Simulation summary

[r²SCAN+rVV10] CsRbAl2Br8 (R-3): mean Bader effective charge QB of Cs = 0.87 e, mean Bader effective charge QB of Rb = 0.87 e, mean Bader effective charge QB of Al = 2.36 e, mean Bader effective charge QB of Br = -0.81 e
[r2SCAN] Ba₃Pd₄Sn₄ (Immm, no. 71): mean Bader effective charge QB of Ba = 1.27 e, mean Bader effective charge QB of Pd = -0.89 e, mean Bader effective charge QB of Sn = -0.06 e
[r2SCAN] Sb5(PO4)6 (P1): mean Bader effective charge QB of Sb = 2.46 e, mean Bader effective charge QB of P = 3.89 e, mean Bader effective charge QB of O = -1.49 e
[r2SCAN] Zr₁₂Zn₃In (P4/mmm, no. 123): mean Bader effective charge QB of Zr = 0.47 e, mean Bader effective charge QB of Zn = -1.39 e, mean Bader effective charge QB of In = -1.51 e
[r²SCAN+rVV10] Sr2SnBiAs (P21/m): mean Bader effective charge QB of Sr = 1.40 e, mean Bader effective charge QB of Sn = -0.22 e, mean Bader effective charge QB of Bi = -0.92 e, mean Bader effective charge QB of As = -1.66 e
[r2SCAN] Sr₆N₃Br₂F (P3̄m1, no. 164): mean Bader effective charge QB of Sr = 1.44 e, mean Bader effective charge QB of N = -2.01 e, mean Bader effective charge QB of Br = -0.84 e, mean Bader effective charge QB of F = -0.91 e
[r2SCAN] LuZn₁₂ (I4/mmm, no. 139): mean Bader effective charge QB of Lu = 1.58 e, mean Bader effective charge QB of Zn = -0.13 e
[r2SCAN] Y₄Rh₇P₆ (Im3̄m, no. 229): mean Bader effective charge QB of Y = 1.79 e, mean Bader effective charge QB of Rh = -0.44 e, mean Bader effective charge QB of P = -0.67 e
[r²SCAN+rVV10] LiUSb₂S₆ (P2₁/c, no. 14): mean Bader effective charge QB of Li = 0.90 e, mean Bader effective charge QB of U = 2.17 e, mean Bader effective charge QB of Sb = 1.32 e, mean Bader effective charge QB of S = -0.95 e
[r²SCAN+U] CaCu2F6 (I4/mmm): mean Bader effective charge QB of Ca = 1.75 e, mean Bader effective charge QB of Cu = 1.42 e, mean Bader effective charge QB of F = -0.76 e
[r²SCAN+U] Mg₁₄ZnFeO₁₆ (Pmmm, no. 47): mean Bader effective charge QB of Mg = 1.74 e, mean Bader effective charge QB of Zn = 1.30 e, mean Bader effective charge QB of Fe = 1.39 e, mean Bader effective charge QB of O = -1.69 e
[r²SCAN+U] Pb2MnPuO6 (C2/m): mean Bader effective charge QB of Pb = 1.38 e, mean Bader effective charge QB of Mn = 1.84 e, mean Bader effective charge QB of Pu = 2.50 e, mean Bader effective charge QB of O = -1.18 e
[r²SCAN+U] LaNiPoO₆ (C2, no. 5): mean Bader effective charge QB of La = 2.30 e, mean Bader effective charge QB of Ni = 1.49 e, mean Bader effective charge QB of Po = 2.99 e, mean Bader effective charge QB of O = -1.13 e
[r²SCAN+rVV10] AuGe₂Se₂ (C2/m, no. 12): mean Bader effective charge QB of Au = -0.36 e, mean Bader effective charge QB of Ge = 0.71 e, mean Bader effective charge QB of Se = -0.53 e
[r2SCAN] Yb₂Co₂SiC (Immm, no. 71): mean Bader effective charge QB of Yb = 1.46 e, mean Bader effective charge QB of Co = -0.56 e, mean Bader effective charge QB of Si = -0.36 e, mean Bader effective charge QB of C = -1.44 e
[r2SCAN] Sr₈InAl₂ (Immm, no. 71): mean Bader effective charge QB of Sr = 1.08 e, mean Bader effective charge QB of In = -2.83 e, mean Bader effective charge QB of Al = -2.89 e
[r²SCAN+rVV10] Ca₃S₂Cl₂ (C2/m, no. 12): mean Bader effective charge QB of Ca = 1.54 e, mean Bader effective charge QB of S = -1.48 e, mean Bader effective charge QB of Cl = -0.83 e
[r2SCAN] V₂RhC (R3̄m, no. 166): mean Bader effective charge QB of V = 1.32 e, mean Bader effective charge QB of Rh = -0.88 e, mean Bader effective charge QB of C = -1.76 e
[r2SCAN] Sc₆IrAs₂ (P6̄2m, no. 189): mean Bader effective charge QB of Sc = 1.36 e, mean Bader effective charge QB of Ir = -3.76 e, mean Bader effective charge QB of As = -2.21 e
[r2SCAN] AcOF (R-3m): mean Bader effective charge QB of Ac = 2.33 e, mean Bader effective charge QB of O = -1.46 e, mean Bader effective charge QB of F = -0.86 e
[r2SCAN] VRh₂Pt₆ (C2/m, no. 12): mean Bader effective charge QB of V = 1.41 e, mean Bader effective charge QB of Rh = 0.05 e, mean Bader effective charge QB of Pt = -0.25 e
[r²SCAN+rVV10] alpha-PdCl2 (Pnnm): mean Bader effective charge QB of Pd = 0.69 e, mean Bader effective charge QB of Cl = -0.35 e
[r2SCAN] CoSn₂ (cobalt distannide) (Fm3̄m, no. 225): mean Bader effective charge QB of Co = -0.53 e, mean Bader effective charge QB of Sn = 0.27 e
[r2SCAN] RhPd₈Ag₂ (C2/m, no. 12): mean Bader effective charge QB of Rh = 0.16 e, mean Bader effective charge QB of Pd = -0.05 e, mean Bader effective charge QB of Ag = 0.13 e